a learned potential, quasi-harmonic to first order, at constant pressure, on a structure that the potential relaxed and DFT didn't run on MgGe2F6 (P21/c) finished: heat capacity at constant pressure at 300 K by a learned potential = 191.7 J/(mol K)
PET-MAD, quasi-harmonic to first order, at constant pressure, on a structure that the potential relaxed and DFT didn't run on PaRh2In (Fm-3m) finished: heat capacity at constant pressure at 300 K by a learned potential = 100.8 J/(mol K)
a learned potential, quasi-harmonic to first order, at constant pressure, on a structure that the potential relaxed and DFT didn't run on Sc4Hf3Ga (P-6m2) finished: heat capacity at constant pressure at 300 K by a learned potential = 192.8 J/(mol K)
a learned potential, quasi-harmonic to first order, at constant pressure, on a structure that the potential relaxed and DFT didn't run on Y4Pd3 (I-43d) finished: heat capacity at constant pressure at 300 K by a learned potential = 172.9 J/(mol K)
a learned potential, quasi-harmonic to first order, at constant pressure, on a structure that the potential relaxed and DFT didn't run on Hf14Bi (R-3) finished: heat capacity at constant pressure at 300 K by a learned potential = 369 J/(mol K)
PET-OMat, quasi-harmonic to first order, at constant pressure (on a structure that the potential relaxed and DFT didn't) run on Gd2Mn2I (P63/mmc) finished: heat capacity at constant pressure at 300 K by a learned potential = 124.5 J/(mol K)
a learned potential, quasi-harmonic to first order, at constant pressure, on a structure that the potential relaxed and DFT didn't run on MgRh5Zn2B2 (P4/mbm) finished: heat capacity at constant pressure at 300 K by a learned potential = 223 J/(mol K)
PET-OMat, quasi-harmonic to first order, at constant pressure, on a structure that the potential relaxed and DFT didn't run on TbThW2C3 (Cm) finished: heat capacity at constant pressure at 300 K by a learned potential = 142.8 J/(mol K)